DFT (r2SCAN) gives MnRhGa2 [P4/mmm] a main component V_zz of the EFG tensor at Ga of -4.31 ×10²¹ V/m², a η_Q(Ga) of 0.11, a Ga quadrupolar coupling magnitude of 17.8 MHz and a position of the highest-frequency peak in the gallium NQR spectrum of 8.92 MHz. r²SCAN+rVV10 gives Y2BiAs [R-3m] a main component V_zz of the EFG tensor at As of -1.26 ×10²¹ V/m², a η_Q(As) of 0.00, an As quadrupolar coupling magnitude of 9.48 MHz and a position of the highest-frequency peak in the arsenic NQR spectrum of 4.74 MHz. DFT (r2SCAN) predicts that La6Rh2N [P21/c] has a main component V_zz of the EFG tensor at Rh of 14.5 ×10²¹ V/m², a η_Q(Rh) of 0.23, a main component V_zz of the EFG tensor at N of -0.85 ×10²¹ V/m², a η_Q(N) of 0.12, a N quadrupolar coupling magnitude of 0.419 MHz and a position of the highest-frequency peak in the nitrogen NQR spectrum of 0.327 MHz. r²SCAN+rVV10 predicts that Fr2NaYbI6 [Fm-3m] has a main component V_zz of the EFG tensor at Fr of -0.30 ×10²¹ V/m², a η_Q(Fr) of 0.00, a main component V_zz of the EFG tensor at Na of 0.02 ×10²¹ V/m², a main component V_zz of the EFG tensor at I of 14.7 ×10²¹ V/m², a η_Q(I) of 0.24 and an I quadrupolar coupling magnitude of 245 MHz. DFT (r2SCAN) gives PmRhTeO6 [P-31c] a main component V_zz of the EFG tensor at Rh of -1.47 ×10²¹ V/m², a η_Q(Rh) of 0.00, a main component V_zz of the EFG tensor at Te of 5.11 ×10²¹ V/m², a η_Q(Te) of 0.00, a main component V_zz of the EFG tensor at O of -10.7 ×10²¹ V/m² and a η_Q(O) of 0.76. r²SCAN+U gives Ag2Ni2RhO6 [C2/m] a main component V_zz of the EFG tensor at Ag of -17.6 ×10²¹ V/m², a η_Q(Ag) of 0.04, a main component V_zz of the EFG tensor at Ni of -1.69 ×10²¹ V/m², a η_Q(Ni) of 0.57, a Ni quadrupolar coupling magnitude of 6.61 MHz and a position of the highest-frequency peak in the nickel NQR spectrum of 3.48 MHz. r²SCAN+U gives Rb2UI2Br4 [C2/m] a main component V_zz of the EFG tensor at Rb of 0.56 ×10²¹ V/m², a η_Q(Rb) of 0.35, a Rb quadrupolar coupling magnitude of 1.81 MHz, a position of the highest-frequency peak in the rubidium NQR spectrum of 0.925 MHz, a main component V_zz of the EFG tensor at I of 10.4 ×10²¹ V/m² and a η_Q(I) of 0.19. r²SCAN+U+rVV10 predicts that VF3·3H2O [R3m] has a main component V_zz of the EFG tensor at V of 8.63 ×10²¹ V/m², a η_Q(V) of 0.00, a V quadrupolar coupling magnitude of 10.8 MHz, a position of the highest-frequency peak in the vanadium NQR spectrum of 2.32 MHz, a main component V_zz of the EFG tensor at O of -13.6 ×10²¹ V/m² and a η_Q(O) of 0.61.